First-principles data

Within r²SCAN, Cd3Hg3S4Se2 (P1) (2 + 2 superlattice) is found to have an average distance d_avg from Cd to the 4 nearest atoms of 2.589 Å.